Calculated properties

| Compound | Space group | Theory | Remark | Result |
|---|---|---|---|---|
| V3Mo2Al | P4/mmm | SevenNet-l3i5 (machine-learned potential) | - | unit-cell volume (Z = 1) 87.73 Å³ |
| monoclinic BaPb2SnTe4 | P2/m | GGA-PBEsol | - | unit-cell volume 280.3 Å³; number of formula units Z 1; volume per atom 35.04 Å³ |
| tetragonal ScZrSi2As2 | P4mm | LDA | - | unit-cell volume 104.0 Å³; number of formula units Z 1 |
| LaSn2 | P-3m1 | vdW-DF2 | - | unit-cell volume (Z = 1) 104.7 Å³ |
| Ge3ZrSn2O9 | P-3m1 | r²SCAN | - | unit-cell volume (Z = 1) 207.0 Å³ |
| Ge3As2P | C2/m | rev-vdW-DF2 | - | unit-cell volume 547.7 Å³; number of atoms in the cell 24 |
| tetragonal Y2Sc3S2 | I4/mmm | r²SCAN | - | unit-cell volume 329.0 Å³; number of formula units Z 2 |
| β-MoGe2 | - | GGA-PBE | - | unit-cell volume 92.13 Å³; number of formula units Z 2 |
| cubic SrGa2O4 | Fd-3m | r²SCAN+D4 | - | unit-cell volume (56 atoms) 697.5 Å³ |
| hexagonal Zn2In2O5 | P6_3/mmc | GGA-PBEsol | - | unit-cell volume 231.0 Å³; number of formula units Z 2 |
| tetragonal MgGa2SiAs4 | I-42m | r²SCANh | - | unit-cell volume 367.4 Å³; number of atoms in the cell 16 |
| rhombohedral La2Rh3Ga | R-3m | r²SCAN | - | unit-cell volume (hexagonal axes) 343.3 Å³; number of atoms in the cell 18; volume per atom 19.07 Å³ |
| rhombohedral AlB4N4P | R3m | r²SCAN | - | unit-cell volume (hexagonal axes) 238.0 Å³; number of formula units Z 3 |
| orthorhombic LiZrIn2 | Cmmm | r²SCAN | - | unit-cell volume 170.8 Å³; number of formula units Z 2 |
| triclinic MoS3 | P-1 | HSE06+D3 | - | unit-cell volume 313.8 Å³; number of formula units Z 4 |
| tetragonal Zr3Se | I-4 | GGA-PBEsol | - | unit-cell volume 640.9 Å³; number of atoms in the cell 32 |
| monoclinic NaBiW2O8 | C2/m | GGA-PBEsol | - | unit-cell volume 640.3 Å³; number of formula units Z 4; volume per atom 13.34 Å³ |
| monoclinic ZrO2 | - | LDA | - | unit-cell volume 136.6 Å³; number of formula units Z 4 |
| tetragonal Li2GaAlO4 | I-4 | LDA+U | - | unit-cell volume 160.8 Å³; number of formula units Z 2; volume per atom 10.05 Å³ |
| Sr5B4TeO14 | P4/mnc | HSE | - | unit-cell volume 609.1 Å³; number of formula units Z 2 |
| Ba8AgP5 | P21/m | r²SCAN+rVV10 | - | unit-cell volume 1025 Å³; number of atoms in the cell 28 |
| tetragonal MnFe2PdPt2 | P4mm | GGA-PBEsol | not the ground state | unit-cell volume (Z = 1) 81.98 Å³ |
| Mg3CuGa12 | P4/mmm | r²SCAN | - | unit-cell volume (Z = 1) 275.8 Å³ |
| orthorhombic TiWB2 | Amm2 | r²SCAN | - | unit-cell volume 81.88 Å³; number of formula units Z 2 |
| orthorhombic Ir3SiO8 | Immm | r²SCAN+rVV10 | - | unit-cell volume 237.2 Å³; number of atoms in the cell 24 |
| β-CsCoO2 | - | r²SCAN+U | - | unit-cell volume 618.9 Å³; number of formula units Z 8 |
| tetragonal In2PSb | P-4m2 | r²SCAN | - | unit-cell volume 120.9 Å³; number of formula units Z 1 |
| tetragonal MgAl2GeP4 | I-42m | r²SCAN | - | unit-cell volume (Z = 2) 340.0 Å³ |
| orthorhombic Pd2AuCu2 | Cmcm | r²SCAN+D3(BJ) | - | unit-cell volume 275.6 Å³; number of atoms in the cell 20 |
| trigonal Cd3S2Se | P3m1 | Stillinger-Weber (force field) | - | unit-cell volume 154.6 Å³; number of atoms in the cell 6; volume per atom 25.76 Å³ |
| tetragonal GeSiC2 | P-4m2 | PBEsol+D3(BJ) | - | unit-cell volume 44.02 Å³; number of formula units Z 1; volume per atom 11.00 Å³ |
| tetragonal TiAl2Ru3 | P4/mmm | r²SCAN | - | unit-cell volume 81.98 Å³; number of formula units Z 1 |